Computed values

compound & space group & case & method & result \\
\hline
Nb2SeS & Pmm2 & 3 + 3 superlattice & DFT-r2SCAN & volume per atom 16.7 Å³/atom \\
Li6WN4 & P42/nmc & - & DFT-r2SCAN & mean on-site force constant Φii of Li 81 N/m; mean on-site force constant Φii of W 825 N/m; mean on-site force constant Φii of N 260 N/m \\
Y4Bi2AsP & P2/m & - & r²SCAN+rVV10 & N(EF) with SOC 0.17 per eV per atom \\
C6H12S2 & P-1 & at 1.5 GPa & GW (G₀W₀@HSE06) & computed lowest direct bandgap 5.119 eV \\